Calculated properties

Calculations on GaMn6Si3Sn2 [Cmmm] (at 16 GPa) with PBEsol yield a d_max from Mn to its first coordination shell of 2.765 Å and a ΔV/V0 of -9.447 %.